r2SCAN meta-GGA predicts that LaYO3 (P21/m) has a wavenumber of the highest-lying longitudinal polar phonon of 610 cm-1.
AM05 gives the Pt-Tl compound Pt2Tl3 (P-3m1) a bulk elastic modulus of 97 GPa.
r2SCAN meta-GGA predicts that V2WCr (Immm) has an average partial charge on vanadium by Bader partitioning of 0.52 e, an average partial charge on tungsten by Bader partitioning of -0.90 e and an average partial charge on chromium by Bader partitioning of -0.14 e.
PET-OMAD-S (machine-learned potential) gives ScTaO4 (scandium tantalum oxide) (C2/c) a lattice thermal conductivity at room temperature, averaged over x, y and z of 3.571 W m-1 K-1 and an isotopically pure lattice thermal conductivity κ_pure at room temperature, averaged over x, y and z of 3.572 W m-1 K-1.
r2SCAN meta-GGA gives the Ti-Mn-Co compound TiMn5Co6 (Immm) a bulk resistivity times mean free path along the axis where the product is largest of 17.8 ×10⁻¹⁶ Ω m² and a current spin polarisation P of 46 %.
r2SCAN with HSE06 band edges predicts that interstitial O in monoclinic Ba2O4Ti (at the allowed chemical potentials that minimize its formation energy) (remark: further charges may be stable) has an E_f(q = +1, EF = E_VBM) of 0.70 eV, an E_f(q = 0, EF = E_VBM) of 1.50 eV, an E_f(q = -1, EF = E_VBM) of 4.07 eV and an E_f(q = -2, EF = E_VBM) of 6.48 eV.
r2SCAN+rVV10 predicts that a-Hf0.55Al0.45O1.775 (remark: a learned potential made the glass) has a material density of 7.24 g/cm3.
SevenNet-0 (machine-learned potential) gives SSbSc (P4/nmm) a min. optical phonon freq. at Γ (imag. as negative) of 42.20 cm-1.